Calculated properties

At the DFT-LDA level, stannite-type silver zinc tin sulfide shows a unit cell volume of 343.3 Å³ and a number of atoms in the cell of 16.
According to r2SCAN+U, monoclinic Ge<sub>2</sub>VO<sub>6</sub> (C2/c) has a unit cell volume (36 atoms) of 453.2 Å³.